Simulation summary

When BaCd$_{2}$SbP (P3m1) is calculated with r2SCAN+rVV10, the 400–700 nm absorption cross section per volume of a sphere in water in the small-particle limit is 7.1 μm²/μm³ and the 700–1350 nm absorption cross section per volume of a sphere in water in the small-particle limit is 0.92 μm²/μm³.
When RbC4O2N2H3S (C2/m) (at 300 K) is calculated with DFT (r2SCAN), the intragranular κ$_{lat}$ along the a axis (grain size 100 nm) is 0.51 W m-1 K-1.
When RhAsS (P2$_{1}$3) is calculated with DFT (r2SCAN), the B$_{0}$ is 155 GPa.
When KGaPu$_{2}$Cl$_{8}$ (P2/m) is calculated with r2SCAN+U, the EFG V$_{zz}$ (K) is 1.48 ×10²¹ V/m², the η of the EFG at K is 0.07, the modulus of the potassium nuclear quadrupole coupling e²Qq/h is 2.16 MHz, the highest K NQR frequency is 1.08 MHz, the EFG V$_{zz}$ (Ga) is 2.82 ×10²¹ V/m² and the η of the EFG at Ga is 0.13.
When LiMg$_{2}$InTe$_{4}$ (I$\bar{4}$2m) is calculated with PBEsol, with HSE06's band energies, the acoustic phonon contribution to electron resistivity (to the nearest 5%) is 5 %, the τ$_{m}$ (electrons) is 26 fs, the electron mobility μ$_{e}$ along the most favorable axis, from full electron–phonon matrix elements is 120 cm2/V·s, the magnitude of the Seebeck coefficient at an electron concentration of 10¹⁸ cm⁻³ in that model is 360 μV/K, the electron density-of-states effective mass (HSE06) is 0.44 m_e and the electron mobility perpendicular to the c axis in a tetragonal, trigonal or hexagonal crystal is 120 cm2/V·s.
When CaV$_{2}$Al$_{4}$ (I4/mmm) is calculated with DFT (r2SCAN), the V/N is 17.5 Å3/atom.
We ran a fit to the RPA's screening (on r2SCAN's bands) on Li$_{2}$BaPbO$_{4}$ (I$\bar{4}$2m) and found that its inverse range of the dielectric screening is 1.30 Å⁻¹.
When KNaMg$_{2}$Si$_{4}$O$_{10}$F$_{2}$ (C2/m) (-1.5% uniaxial strain parallel to [100]) is calculated with DFT-PBEsol, the energy relative to the unstrained structure is 1.701 meV per atom and the σ (uniaxial, tension positive) is -2.966 GPa.
When LuSbTe (I4/mmm) is calculated with MACE-MPA-0 (machine-learned potential), the lowest zone-center optical phonon frequency (negative if imaginary) is 29.73 cm-1.
We ran r2SCAN+rVV10 on In6IrCl10 (P-1) and found that its formation energy from the elements is -1.16 eV per atom.
We ran hybrid DFT (HSE06) on interstitial hydrogen in Tm$_{2}$Ti$_{2}$O$_{7}$ (thulium dititanate) (Fd$\bar{3}$m) (remark: further charges may be stable; 4f levels left out) and found that its (+1/-1) level relative to the valence band maximum is 3.51 eV and its (+1/-1) level's depth below the conduction band minimum is 0.90 eV.
We ran PET-OMAD-S (machine-learned potential) on NbTa2Ge2Si4 (Fmm2) and found that its V/N is 14.9 Å3/atom.
When the (001) face of Li$_{3}$Sr$_{3}$La$_{5}$O$_{12}$ (Pm) is calculated with DFT (r2SCAN), the surface energy σ is 0.78 J m⁻².
We ran DFT (r2SCAN) on MgZr4N5 (I4/m) and found that its formation energy from the elements is -1.83 eV per atom.
When V5B6 (Cmmm) is calculated with DFT (r2SCAN), the V/N is 8.6 Å3/atom.
We ran GAM on L12 CrPt3 (Pm-3m) and found that its mean density of states in a window of roughly ±0.4 eV centred on E$_{F}$ is 1.252 states/eV per atom, its spin polarization near the Fermi level is 52.40 % and its highest spin moment of any atom is 3.034 μ_B. As measured, CrPt3 (Pm-3m) has an ordered moment of 2.22 μB (for Cr, 300 K, ordered alloy).